DFT results

Ba3MoSe6 (space group C2/m) by PBEsol => lowest q = 0 optical phonon frequency ν$_{opt}$ (minus sign if imaginary) -152.7 cm⁻¹
NaLiAu2F8 (space group C2/m), +1.2% biaxial strain in the (001) plane by HSE06 => lowest q = 0 optical phonon frequency ν$_{opt}$ (minus sign if imaginary) -94.20 cm⁻¹
Mn$_8$SeTe$_7$ (space group P3m1, #156) by HSE06 (remark: not the ground state) => lowest q = 0 optical phonon frequency ν$_{opt}$ (minus sign if imaginary) 16.74 cm⁻¹
Ta$_2$Ti$_2$CN (space group P3m1, #156) by PET-OMAD-S (machine-learned potential) => lowest q = 0 optical phonon frequency ν$_{opt}$ (minus sign if imaginary) 53.47 cm⁻¹
hexagonal La$_2$O$_3$, -2% biaxial strain in the (11-20) plane by PBEsol => lowest q = 0 optical phonon frequency ν$_{opt}$ (minus sign if imaginary) 107.7 cm⁻¹, orientationally averaged electronic relative permittivity ε$_r$,∞ 4.922, n$_∞$ (orientational average) 2.219 [observed: unstrained La2O3 (P-3m1): electronic permittivity = 4 (refractive index squared), refractive index = 1.89 (at 2000 nm)]
Co2MnNiB2 (space group Fmm2), +1.5% shear strain between [001] and [100] by MACE-MPA-0 (machine-learned potential) => lowest q = 0 optical phonon frequency ν$_{opt}$ (minus sign if imaginary) 138.2 cm⁻¹
MgHfIrAl (space group F$\bar{4}$3m, #216) by r2SCAN => lowest q = 0 optical phonon frequency ν$_{opt}$ (minus sign if imaginary) 141.0 cm⁻¹
HfCrPt$_6$ (space group P4/mmm, #123) by MACE-MPA-0 (machine-learned potential) => lowest q = 0 optical phonon frequency ν$_{opt}$ (minus sign if imaginary) 82.60 cm⁻¹
In$_3$NAs$_2$ (space group P3m1, #156), +2% biaxial strain in the (10-10) plane, other dimensions held by r2SCAN => lowest q = 0 optical phonon frequency ν$_{opt}$ (minus sign if imaginary) 40.44 cm⁻¹
In$_5$N$_2$As$_2$Sb (space group R3m, #160) by r2SCAN => lowest q = 0 optical phonon frequency ν$_{opt}$ (minus sign if imaginary) 25.37 cm⁻¹
SnPbGe$_2$ (space group Pmc2$_1$, #26), +0.8% biaxial strain in the (001) plane by PBEsol => lowest q = 0 optical phonon frequency ν$_{opt}$ (minus sign if imaginary) 25.04 cm⁻¹
SiN2 (space group Pa-3), +1.5% uniaxial strain along [110] by PBEsol => lowest q = 0 optical phonon frequency ν$_{opt}$ (minus sign if imaginary) 395.6 cm⁻¹, orientationally averaged electronic relative permittivity ε$_r$,∞ 5.623, n$_∞$ (orientational average) 2.371
PdSn$_2$ (space group Fm$\bar{3}$m, #225) by LDA => lowest q = 0 optical phonon frequency ν$_{opt}$ (minus sign if imaginary) 133.4 cm⁻¹
AsSeBr (space group P2$_1$/m, #11) by LDA => lowest q = 0 optical phonon frequency ν$_{opt}$ (minus sign if imaginary) 69.02 cm⁻¹
LaY$_2$Al$_9$ (space group R$\bar{3}$m, #166) by PBEsol => lowest q = 0 optical phonon frequency ν$_{opt}$ (minus sign if imaginary) 89.17 cm⁻¹, ab-plane electron-phonon resistivity at 300 K 30.67 micro-ohm cm, phonon resistivity ρ$_{ph}$ parallel to c at T = 300 K 42.07 micro-ohm cm, dimensionless electron–phonon coupling λ$_{el}$-ph 0.322, electron mean free path at 300 K 6.771 nm
MgCd$_2$ZnTe$_4$ (space group R3m, #160) by HSE03 => lowest q = 0 optical phonon frequency ν$_{opt}$ (minus sign if imaginary) 25.99 cm⁻¹
Hf2GaC (space group R-3m), -0.75% uniaxial strain along [11-20] by PBEsol => lowest q = 0 optical phonon frequency ν$_{opt}$ (minus sign if imaginary) 117.2 cm⁻¹
LaZr2Ir2 (space group I4/mmm) by PBEsol => lowest q = 0 optical phonon frequency ν$_{opt}$ (minus sign if imaginary) 75.17 cm⁻¹
Ga$_2$Al$_2$PSb$_3$ (space group Amm2, #38) by PET-OMat-S (machine-learned potential) => lowest q = 0 optical phonon frequency ν$_{opt}$ (minus sign if imaginary) 34.61 cm⁻¹, orientation-averaged phonon thermal conductivity at 300 K 14.29 W/(m·K), isotropic average of the lattice thermal conductivity tensor at 300 K in the absence of isotopic disorder 14.58 W/(m·K)
Ba$_2$CdF$_6$ (space group Immm, #71) by r2SCAN => lowest q = 0 optical phonon frequency ν$_{opt}$ (minus sign if imaginary) 53.21 cm⁻¹, orientationally averaged electronic relative permittivity ε$_r$,∞ 2.401, n$_∞$ (orientational average) 1.550
TaNbMo6 (space group Amm2) by PET-OMAD-S (machine-learned potential) => lowest q = 0 optical phonon frequency ν$_{opt}$ (minus sign if imaginary) 146.4 cm⁻¹
CsHSe (space group R3m, #160) by r2SCAN => lowest q = 0 optical phonon frequency ν$_{opt}$ (minus sign if imaginary) 57.56 cm⁻¹
K3LuBrCl5 (space group P1) by PBEsol => lowest q = 0 optical phonon frequency ν$_{opt}$ (minus sign if imaginary) 37.26 cm⁻¹, orientationally averaged electronic relative permittivity ε$_r$,∞ 2.595, n$_∞$ (orientational average) 1.611
TlNaTeBr$_4$Cl$_2$ (space group C2, #5), on the lattice of KNaTeBr4Cl2 by HSE12 => lowest q = 0 optical phonon frequency ν$_{opt}$ (minus sign if imaginary) 16.58 cm⁻¹
Sc$_2$IrNi$_3$ (space group R$\bar{3}$m, #166) by r2SCAN => lowest q = 0 optical phonon frequency ν$_{opt}$ (minus sign if imaginary) 95.20 cm⁻¹
ZrNbSn$_2$Sb$_2$ (space group P4mm, #99), on the lattice of ZrNbGe2Sb2 by PET-OMat-S (machine-learned potential) => lowest q = 0 optical phonon frequency ν$_{opt}$ (minus sign if imaginary) 92.20 cm⁻¹
In$_5$P$_3$Sb$_2$ (space group R3m, #160) by PBEsol => lowest q = 0 optical phonon frequency ν$_{opt}$ (minus sign if imaginary) 25.94 cm⁻¹
SrMg2InSn (space group I4mm), +3.6% shear strain between [110] and [001] by PET-OMAD-S (machine-learned potential) => lowest q = 0 optical phonon frequency ν$_{opt}$ (minus sign if imaginary) 64.19 cm⁻¹
Cu$_3$AlNi$_2$ (space group P3m1, #156) by PBEsol => lowest q = 0 optical phonon frequency ν$_{opt}$ (minus sign if imaginary) 70.02 cm⁻¹
Li$_2$HgBr$_4$ (space group I$\bar{4}$2m, #121), at 0.5 GPa by r2SCAN => lowest q = 0 optical phonon frequency ν$_{opt}$ (minus sign if imaginary) 43.98 cm⁻¹, orientationally averaged electronic relative permittivity ε$_r$,∞ 3.396, n$_∞$ (orientational average) 1.843, signed birefringence (n$_ε$ − n$_ω$) 0.004
P$_4$SeS (space group P$\bar{1}$, #2) by r2SCAN+rVV10 => lowest q = 0 optical phonon frequency ν$_{opt}$ (minus sign if imaginary) 58.67 cm⁻¹
HfScAu$_8$Zn$_2$ (space group P$\bar{1}$, #2), at 4.5 GPa by PBEsol => lowest q = 0 optical phonon frequency ν$_{opt}$ (minus sign if imaginary) 44.24 cm⁻¹